r2SCAN+rVV10 predicts that Ti3Co2Cu (P-3m1) has a conventional cell volume (Z = 1) of 81.54 Å³. SG4 gives Mo2C (#164) a conventional cell volume of 36.79 Å³ and a number of formula units Z of 1. PBEsol predicts that NaAlW2O8 (#164) has a conventional cell volume (12 atoms) of 169.5 Å³ and a volume per atom of 14.12 Å³. r²SCAN predicts that Mo5Al3 (#140) has a volume of the conventional unit cell of 488.1 Å³ and a number of atoms in the cell of 32. r²SCAN predicts that Cs2Mg2(SO4)3 (#173) has a unit cell volume (Z = 2) of 544.9 Å³ and a volume per atom of 14.34 Å³. SevenNet-0 (machine-learned potential) gives RbAgGe2 (P4/mmm) (remark: doubtful: it relaxed to a cell whose proportions differ from the given one's by over 8%) a volume of the conventional unit cell of 165.3 Å³ and a number of formula units Z of 1. r2SCAN+rVV10 predicts that Ca2RhSb2 (C2/m) has a conventional cell volume (Z = 4) of 494.0 Å³. vdW-DF2 predicts that La2Al2TeSe3 (Pm) has a unit cell volume (8 atoms) of 233.7 Å³. r²SCAN predicts that BiNbO4 (C2/c) has a unit cell volume (24 atoms) of 334.6 Å³. Stillinger-Weber (force field) predicts that CdHg5Se6 (#6) has a conventional cell volume of 336.8 Å³, a number of formula units Z of 1 and a volume per atom of 28.07 Å³. r²SCAN gives Fe2Ir3 (#166) a volume of the unit cell (hexagonal axes) of 202.7 Å³ and a number of formula units Z of 3. PET-OMat-S+D3(BJ) (machine-learned potential) gives ordered Cd0.75Hg0.25S0.25Te0.25Se0.5 (#8) a unit-cell volume of 469.8 Å³ and a number of atoms in the cell of 16. r²SCAN predicts that TeO3 (#182) has a volume of the unit cell (8 atoms) of 87.22 Å³ and a volume per atom of 10.90 Å³. PBEsol predicts that defect chalcopyrite HgGa2Se4 (#82) has a unit cell volume (14 atoms) of 357.0 Å³. r2SCAN+rVV10 predicts that BiP6F3 (#2) has a unit cell volume of 1414 Å³, a number of formula units Z of 8 and a volume per atom of 17.68 Å³. SCAN+rVV10 predicts that AuAg (#221) has a unit-cell volume (2 atoms) of 33.94 Å³ and a volume per atom of 16.97 Å³.